First-principles data

Calculations on LiInTeCl2 [Pmn21] with r2SCAN meta-GGA yield a unit cell volume (Z = 2) of 294.2 Å³ and a volume per atom of 29.42 Å³.

Calculations on CoPd3Ni2 [C2/m] with DFT-LDA yield a cell volume V of 148.7 Å³ and a number of atoms in the cell of 12.

Calculations on RuPt4Ni3 [I4/mmm] with MACE-MPA-0 (machine-learned potential) yield a cell volume V of 220.4 Å³ and a number of atoms in the cell of 16.

With r²SCAN+D3(BJ), we obtain for NbW3Se2S6 [Pm] a unit cell volume of 230.1 Å³ and a number of formula units Z of 1.